formula  symmetry  system  functional  result  measured
Cu6Ge5  C2/c  -  r2SCAN meta-GGA  Cu 3d PDOS at EF (states/eV/Cu atom) 0.12; Ge 4s PDOS at EF (states/eV/Ge atom) 0.097; Ge 4p PDOS at EF (states/eV/Ge atom) 0.42  -
RbMoO3  Pm-3m  -  r2SCAN meta-GGA  heat of formation -2.12 eV/atom  -
orthorhombic GaHg2PtGd4  Pmmm, #47  uniaxial [010] strain of -0.75%  r2SCAN meta-GGA  lowest zone-center optical phonon frequency (negative if imaginary) 12.98 1/cm  -
orthorhombic KNb3O8 (potassium triniobate)  Cmcm, #63  at T = 600 K  r2SCAN meta-GGA  cutoff frequency for 50% of the phonon heat transport 81 1/cm; cutoff frequency for 90% of the phonon heat transport 586 1/cm  -
ZnGa3Sn  P21/m  -  r2SCAN meta-GGA  average Bader volume per Zn atom 15.7 Å3; average Bader volume per Ga atom 19.6 Å3; average Bader volume per Sn atom 25.3 Å3  -
rhombohedral Ga4CdAs4Se  R3m, #160  O at the As position, 3a site at x = 0, y = 0, z = 0.05, growth conditions giving the lowest defect formation energy  r2SCAN with HSE06 band edges  ΔHf (EF = E_VBM + Eg/2) 2.01 eV  -
CdSc2S4  Fd-3m  -  r2SCAN + SOC  900 K intrinsic carrier concentration 1.8e+16 cm^-3  -
hexagonal Nb7Li3O19  P63/m, #176  -  r2SCAN+rVV10  ρ 4.84 g/cc; cohesive energy per atom 6.47 eV/atom  -
Ti3MoSi4  Pmmm  -  PBEsol+SOC  near-Fermi-level density of states (DOS, window half-width ≈ 0.2 eV) 0.628 states/eV per atom  -
orthorhombic VO2 (vanadium(IV) oxide)  Pnma, #62  -  WC  calculated Eg 0.00 eV  VO2 (P21/c): band gap 0.6 eV
CsCl-type HgMn  -  -  r2SCAN meta-GGA  heat of formation 0.04 eV/atom  formation enthalpy -1 kcal/mol
tetragonal Co2CrGe  P4/mmm, #123  biaxially strained by +1.6% in the (110) plane, cell otherwise fixed  DFT (PBEsol)  near-Fermi-level density of states (DOS, window half-width ≈ 0.2 eV) 0.541 states/eV per atom; average Fermi velocity 2.272 10⁵ m/s; spin polarization P close to the Fermi level 91.40 %; highest spin magnetic moment among all atomic sites 1.976 Bohr magnetons; E_strain 8.252 meV per atom; mean biaxial stress (tension positive) 7.314 GPa  -